First-principles data

DFT (r2SCAN) predicts that V₄FeRu₃ (Pmmm, orthorhombic) has a maximum ρλ over the transport axes of 11.8 ×10⁻¹⁶ Ω m² and a degree of spin polarization of the current of -24 %.
DFT (r2SCAN) gives Ca₇Pt₂Ag₂ (Imm2, orthorhombic) a maximum ρλ over the transport axes of 25.1 ×10⁻¹⁶ Ω m².